DFT results

Ti4Al2CN (#162) (at 5 GPa) was studied in DFT-PBEsol, where its mean density of states in a window of roughly ±0.4 eV centred on EF equals 0.411 states/eV per atom.